DFT results

Compound	Symmetry	Case	experimental value	Method	Remark	Result
tetragonal Sr4OF6	P4_2/nmc, tetragonal	valence-band holes	-	HSE06+SOC	The holes are so heavy that they may hop rather than move in bands, which the calculation assumes	thermoelectric power (TEP) at 900 K with doping of 1e+18 per cubic centimetre 886 μV K⁻¹; thermoelectric power (TEP) at 900 K with doping of 1e+19 per cubic centimetre 687 μV K⁻¹; thermoelectric power (TEP) at 900 K with doping of 1e+20 per cubic centimetre 489 μV K⁻¹; thermoelectric power (TEP) at 900 K with doping of 1e+21 per cubic centimetre 288 μV K⁻¹
ZrMnC	P-62m	-	-	DFT (r2SCAN)	-	ε2 at 0.5 eV excluding the intraband (Drude) term 31; ε2 at 0.75 eV excluding the intraband (Drude) term 24; ε2 at 1 eV excluding the intraband (Drude) term 25; ε2 at 1.25 eV excluding the intraband (Drude) term 24; ε2 at 1.5 eV excluding the intraband (Drude) term 22; ε2 at 2 eV excluding the intraband (Drude) term 28
orthorhombic Cr3Ta4	Cmmm, orthorhombic	W_Ta (15-fold site), site fraction 1/16	-	hybrid DFT (HSE06)	-	energy of substitution 0.64 eV
orthorhombic HgAg2BaF6 (021)	Cmmm, orthorhombic	-	-	DFT (r2SCAN)	-	surface ionization potential 5.46 eV
monoclinic Bi2Pd3As2	P2_1/c, monoclinic	-	-	hybrid DFT (HSE06)	-	calculated bandgap energy 0.00 eV
tetragonal Ca4AsNSe	I4mm, tetragonal	-	-	HSE06+SOC	-	S_undoped(900 K) -284 μV K⁻¹
tetragonal Pd15Mg4Sc	P4/mmm, tetragonal	-	-	DFT (r2SCAN)	-	volume-normalized absorption cross section of a small nanosphere in water (400–700 nm) 16 μm²/μm³; volume-normalized absorption cross section of a small nanosphere in water (700–1350 nm) 6.4 μm²/μm³
orthorhombic Cu5Ir	Cmmm, orthorhombic	-	-	DFT (PBEsol)	-	ΔEf 0.08 eV atom⁻¹
tetragonal Ni3BaSi	P4/nmm, tetragonal	-	-	SevenNet-0 (machine-learned potential)	-	GH 31.11 GPa; Young's modulus (Voigt–Reuss–Hill average) 83.67 GPa; C11 115.2 GPa; C12 75.60 GPa; C13 69.37 GPa; C33 152.6 GPa
tetragonal PtLa2O2	I4/mmm, tetragonal	-	-	DFT (r2SCAN)	-	harmonic mean of the directional hole effective masses 0.363 m_e
hexagonal SnNi2Sb	P-6m2, hexagonal	ε_biax = -1.2% in the (0001) plane	-	PBEsol+DMFT	-	maximum PM-phase persistent d-shell moment 0.047 μ_B; max. d-shell μ_inst 0.957 μ_B; quasi-particle mass in units of the bare band mass 1.222
Ca2ZrTiSi2O10	P-1	-	-	r2SCAN+rVV10	-	ΔEf -3.43 eV atom⁻¹
orthorhombic LuO2H2Cl	Pnma, orthorhombic	-	-	r2SCAN+rVV10	-	me* 1.00 m_e
tetragonal InCuMg2	P4/mmm, tetragonal	-	-	DFT (PBEsol)	-	net spin moment 0.00 Bohr magnetons per atom
rhombohedral HfCrMnO7 (0001)	R-3, rhombohedral	-	-	r2SCAN+U+rVV10	-	surface electron affinity χ from a semilocal functional 6.55 eV; surface semilocal ionization energy 9.14 eV
tetragonal Ca2Fr3I2Br5	I4/mmm, tetragonal	-	-	r2SCAN+rVV10	-	I NQCC (absolute value) 113 MHz; highest pure quadrupole resonance frequency of iodine 34.0 MHz
tetragonal Bi2AgLa	P4/nmm, tetragonal	-	-	PET-OMat-S (machine-learned potential)	-	lowest optical phonon frequency at Γ (imaginary shown as negative) 37.21 cm⁻¹
monoclinic Rb2Cs2Sb2O5	Cm, monoclinic	-	-	r2SCAN+SOC	-	spin-orbit-induced spin splitting in the valence band 0.00 meV; conduction-band spin splitting 15 meV; linear spin-splitting coefficient of the conduction band 0.15 eV Å
tetragonal Ca2Al(SO4)2ClF2·4H2O	I4/m, tetragonal	-	-	DFT (r2SCAN)	-	maximum phonon frequency 3554 cm⁻¹; highest longitudinal-optic mode frequency at the Brillouin zone centre 3552 cm⁻¹; arithmetic mean of the phonon frequencies 799 cm⁻¹; ΘD from the first moment of the phonon DOS 1532 K; maximum phonon gap 1782 cm⁻¹; zero-point energy correction 148.5 meV per atom
rhombohedral Cu3TeS3Br	R3m, rhombohedral	-	-	hybrid DFT (HSE06)	-	calculated Eg (direct) 2.00 eV; calculated Eg (with SOC) 1.75 eV; calculated direct gap Eg,dir with spin-orbit coupling included 1.75 eV
ordered Hf0.5Zr0.5O2	P2_1, monoclinic	S_O, 2a site at (0.43, 0.14, 0.37)	-	hybrid DFT (HSE06)	further charges may be stable	PL FWHM (300 K, hole capture, initial charge -1) 0.56 eV
orthorhombic LaSiF	Cmcm, orthorhombic	-	-	DFT (r2SCAN)	-	spectral extent of optical hyperbolicity 0.28 eV; average imaginary part of the interband relative permittivity (800–2500 nm) 7.2
monoclinic Li11GeAs5	Cm, monoclinic	-	-	DFT (r2SCAN)	-	plasma energy ħω_p 0.37 eV; rms band velocity at the Fermi level 2.24 ×10⁵ m/s; λ × ρ0 897 ×10⁻¹⁶ Ω m²; ωp,min 0.16 eV; ωp,max 0.58 eV; resistivity–mean free path product along the best axis 396 ×10⁻¹⁶ Ω m²
trigonal MgTa2O6 (magnesium ditantalate)	P321, trigonal	-	-	DFT (r2SCAN)	-	convex hull distance ΔE_hull 20 meV per atom; energy of cohesion 6.97 eV atom⁻¹; density ρ 8.09 g cm⁻³; formation energy E_f calculated with spin–orbit coupling (SOC) -3.118 eV atom⁻¹
Sc2TiRh5B2	P4/mbm	-	-	DFT (r2SCAN)	-	unscreened Drude plasma frequency ħω_p 3.40 eV; minimum unscreened plasma energy over polarizations 1.29 eV; lowest plasmon excitation energy 13.80 eV; solar absorptivity of the opaque material 47 %; T_lum (film thickness 10 nm) 26 %; spectral extent of optical hyperbolicity 0.00 eV
tetragonal BaGe2Te4	I4/m, tetragonal	-	-	r2SCAN+rVV10	-	mean Bader charge on barium atoms 1.48 e; mean Bader charge on germanium atoms 0.36 e; mean Bader charge on tellurium atoms -0.55 e
rhombohedral ZnIn2Se4 (zinc indium selenide)	R3m, rhombohedral	-	ZnIn2Se4 (defect chalcopyrite, I-4): density 5.44 g/cm³	r2SCAN+D3(BJ)	-	unit cell dimension a 4.038 Å; cell length c 38.79 Å; density ρ 5.555 g cm⁻³; mean distance to the closest neighbouring atom 2.558 Å
C-type scandium(III) oxide	-	Ru_i	-	r2SCAN with HSE06 band edges	further charges may be stable	(+/0) CTL above the VBM 4.40 eV; (+/0) CTL below the CBM 1.30 eV
Pd8Cd7AuBi2	C2	-	-	DFT (PBEsol)	-	ΔEf -0.25 eV atom⁻¹
CsKTl2F4	P2/m	-	-	DFT (r2SCAN)	-	hole mass along the b-axis 1.7 m_e; m*h (∥ [10−1]) 2.9 m_e; mh* at 2° from [101] 9.3 m_e
tetragonal Bi4SnAl2Zn	I-42m, tetragonal	-	-	PET-OMAD-S (machine-learned potential)	-	lowest optical phonon frequency at Γ (imaginary shown as negative) 33.89 cm⁻¹
cubic zirconium oxide sulfide (221)	-	-	-	DFT (r2SCAN)	-	surface formation energy 0.95 J m⁻²